Computed values

crystal, space group, functional, formation energy [eV atom⁻¹]
Hf3In2Al, P4/mmm, PBEsol, -0.28